Calculations on P-3m1 Ca(OH)2(0001) on Fm-3m Rh(111) with r²SCAN+rVV10 (remark: this method missed its lab check) yield a static ε_zz of the film (z along the normal) of 4.30.
Calculations on Pnma CaZrO3(010) on P-6m2 WC(10-10) with r²SCAN+rVV10 (remark: it rests on a soft mode; this method missed its lab check) yield a static ε_zz of the film (z along the normal) of 47.5.